DFT results

With PBEsol, we obtain for In5SbAs4 [I4/mmm] a unit cell volume (20 atoms) of 472.0 Å³.
With HISS, we obtain for Y3CuZn2 [P4/mmm] a unit cell volume (Z = 1) of 135.3 Å³.
Calculations on xenotime ErPO4 with vdW-DF-cx yield a conventional cell volume (24 atoms) of 279.6 Å³.
Calculations on SnMgSe2 [P63mc] with optB88-vdW yield a cell volume (8 atoms) of 237.0 Å³.